Calculated properties

Formula; Space group; Case; Theory; Result
(11-20) rhombohedral Co2Sn3Te3 surface; R-3; terminated by half a plane of Te, with Sn3Te2 beneath, from the bulk band edges; r²SCAN; conduction band minimum below the vacuum level 4.01 eV
monoclinic KO4Rh2; Pm; -; HSE; calculated energy gap 0.00 eV
Sn2GeAs4; P-42m; -; r2SCAN+rVV10; formation enthalpy -0.04 eV atom⁻¹
rhombohedral Ni4ScTi3; R-3m; -; r²SCAN; scandium site moment 0.04 μB
monoclinic Se4SnZr; P21/m; -; TASK; calculated energy gap 1.30 eV
monoclinic W2N3 (ditungsten trinitride); Cm; -; r²SCAN; "smallest commensurate supercell area on AlN(0001) with strain ≤ 2% 125 Å²; ε_misfit on AlN(0001) (best simple lattice match) 8.5 %"
monoclinic FLaO2Pb; P21/m; -; HSE; lowest zone-center optical phonon frequency (negative if imaginary) 59.40 cm-1
MgAg6Zn; P4/mmm; -; r²SCAN; "rigidity modulus 28.9 GPa; Young's modulus E 78.9 GPa; ν 0.36; volumetric mass density 9.02 g cm⁻³; hydrostatic bulk modulus 96.0 GPa; universal anisotropy 2.2"